Calculated properties

Compound & Symmetry & System & Theory & Surface ionization potential [eV] \\
\hline
Mg6Ge2Si & Immm & (013) surface, ending in 3 Mg over Ge2Si, from the bulk band edges & DFT-r2SCAN & 3.23 \\
Ba$_{3}$W$_{2}$O$_{9}$ & R$\bar{3}$c & (10$\bar{1}$1)-oriented surface, top layer O (out of BaO$_{2}$), then BaO (out of BaO$_{2}$) and O, from the bulk band edges & DFT-r2SCAN & 6.49 \\
Ag2InGaO4 & P-3m1 & (01-11) surface, ending in half a plane of Ga over O, from the bulk band edges & DFT-r2SCAN & 5.20 \\
SrRuO3 & P21/m & (100) surface, ending in O over Sr, from the bulk band edges & DFT-r2SCAN & 4.39 \\